When tetragonal PuMg₂H₇ (P4₁2₁2, No. 92) is calculated with r2SCAN meta-GGA, the saturation magnetisation μ_0M_s is 0.66 T.

When monoclinic BaAgAuGeSe₄ (C2, No. 5) is calculated with r²SCAN with spin–orbit coupling (remark: The undoped crystal's own electrons and holes change the coefficient by 10 μV/K or more up to 10¹⁸ per cm³ at 600 K and up to 10¹⁹ at 900 K, and the second set's often at heavier doping and lower temperature too. Those values hang on the gap, and on giving electrons and holes the same relaxation time. r2SCAN usually makes a gap too narrow. HSE06 gives these bands a gap of 0.81 eV), the undoped thermopower at room temperature with ∇T along the direction of best electrical conduction is 400 uV/K, the undoped thermopower at 600 K with ∇T along the direction of best electrical conduction is 224 uV/K, the undoped thermopower at 900 K with ∇T along the direction of best electrical conduction is 165 uV/K, the zero-doping Seebeck coefficient at room temperature in the second most conductive principal direction is -104 uV/K, the zero-doping Seebeck coefficient at 600 K in the second most conductive principal direction is -65 uV/K and the zero-doping Seebeck coefficient at 900 K in the second most conductive principal direction is -42 uV/K.

We ran r²SCAN shifted to the HSE06 gap on tetragonal Cu₂CmO₄ (I4₁/a, No. 88) and found that its calculated onset–gap separation (E_onset − E_gap) is 0.02 eV, its direct absorption onset at α = 10 μm⁻¹ is 1.88 eV, its direct absorption coefficient at 589 nm is 34 per μm and its ideal solar cell efficiency for a 0.5 μm thick absorber with direct absorption only is 26.6 %.

When monoclinic C₂₄H₁₆O₄ (C2, No. 5) is calculated with r²SCAN+rVV10, the electron effective mass along b is 4.5 m_0, the effective electron mass at 2° to the [101̄] direction is 5.5 m_0 and the effective electron mass at 23° to the a* axis is 9.3 m_0.